a calculation of effective masses (r2SCAN on HSE06's structure, without spin-orbit coupling) run on hexagonal perovskite Ba5Ta4O15 finished: electron mass in the lightest direction = 0.92 mₑ, electron mass in the heaviest direction = 21.55 mₑ, density-of-states mass of the electrons = 1.64 mₑ, electrons' distance to the next band at their edge = 0.11 eV, electrons' least distance to the next band, among the states near their edge = 0.04 eV, distance from the electrons' edge to the other spin's = 0.00 eV
r2SCAN+rVV10 run on LuAcS3 (Pnma) finished: electron mass in the lightest direction = 0.84 mₑ, electron mass in the heaviest direction = 2.02 mₑ, electrons' distance to the next band at their edge = 0.14 eV, electrons' least distance to the next band, among the states near their edge = 0.05 eV, distance from the electrons' edge to the other spin's = 0.00 eV, hole mass in the lightest direction = 0.31 mₑ